First-principles data

When Li2UO4 in C2/m is calculated with r2SCAN, the unit cell volume is 176.1 Å³ and the number of atoms in the cell is 14.

We ran r2SCAN on Li$_2$ZrN$_2$ in P$\bar{3}$m1 and found that its cell volume V is 50.55 Å³ and its number of atoms in the cell is 5.

When Ca3V2O8 in C2/m is calculated with r2SCAN, the unit cell volume is 336.2 Å³ and the number of formula units Z is 2.

When MgHgZnTe$_3$ in Imm2 is calculated with MACE-MPA-0+D3(BJ) (machine-learned potential), the unit-cell volume is 388.6 Å³, the number of atoms in the cell is 12 and the volume per atom is 32.38 Å³.

When trigonal Te in P3221 is calculated with PBE+D3(BJ), the unit cell volume (3 atoms) is 96.41 Å³ and the volume per atom is 32.14 Å³.

When LuRuGe in Pnma is calculated with r2SCAN, the cell volume (12 atoms) is 213.6 Å³ and the volume per atom is 17.80 Å³.

When Rb$_2$Na$_3$LiH$_6$ in C2 is calculated with r2SCAN+D3(BJ), the volume of the unit cell (Z = 2) is 397.9 Å³.

When K$_4$TiSiS$_6$ in Cm is calculated with r2SCAN, the unit cell volume is 675.6 Å³, the number of atoms in the cell is 24 and the volume per atom is 28.15 Å³.

When Cs$_2$InPBr$_6$ in P4/mmm is calculated with PBEsol, the volume of the unit cell is 327.5 Å³, the number of atoms in the cell is 10 and the volume per atom is 32.75 Å³.

We ran r2SCAN on TiV$_2$Pd$_9$ in P$\bar{3}$m1 and found that its unit cell volume (12 atoms) is 176.2 Å³.

When YAl$_2$Ga$_6$ in P6/mmm is calculated with PBEsol, the conventional cell volume is 163.6 Å³, the number of formula units Z is 1 and the volume per atom is 18.17 Å³.

When TlCdBr$_3$ in Pnma is calculated with PBE, the unit-cell volume (Z = 4) is 647.6 Å³.

We ran r2SCAN on MgHfAgIn in P4mm and found that its unit-cell volume (4 atoms) is 80.52 Å³ and its volume per atom is 20.13 Å³.

When Rh$_{18}$Zn$_{10}$SiB$_8$ in P4/mbm is calculated with r2SCAN, the unit cell volume is 891.0 Å³ and the number of formula units Z is 2.

We ran r2SCAN on InGa$_2$As$_2$Sb in P3m1 and found that its cell volume (Z = 1) is 160.7 Å³.

We ran r2SCAN on β-LiAl in Fd$\bar{3}$m and found that its cell volume is 255.2 Å³ and its number of formula units Z is 8.

We ran r2SCAN on Ti$_4$RhZn in P4/mmm and found that its unit cell volume is 93.90 Å³ and its number of formula units Z is 1.

We ran ADP (force field) on hcp Nb in P6$_3$/mmc (remark: doubtful: it relaxed to a cell whose proportions differ from the given one's by over 8%) and found that its unit-cell volume is 34.48 Å³ and its number of atoms in the cell is 2.

We ran r2SCAN+rVV10 on InSn in P6/mmm and found that its volume of the conventional unit cell is 52.96 Å³, its number of formula units Z is 1 and its volume per atom is 26.48 Å³.

We ran EAM (force field) on Ta$_2$WMo in P4mm and found that its conventional cell volume is 67.06 Å³ and its number of formula units Z is 1.

We ran r2SCAN on Sc6As5P in C2/m and found that its unit cell volume is 485.5 Å³, its number of atoms in the cell is 24 and its volume per atom is 20.23 Å³.

When AlB2P3 in P3m1 is calculated with PET-OMat-S (machine-learned potential), the unit cell volume (Z = 1) is 86.80 Å³.

When orthorhombic BaH$_2$ is calculated with PBEsol, the conventional cell volume is 213.4 Å³ and the number of formula units Z is 4.

We ran r2SCAN on La$_4$GaSb in C2/c and found that its unit cell volume is 756.7 Å³, its number of atoms in the cell is 24 and its volume per atom is 31.53 Å³.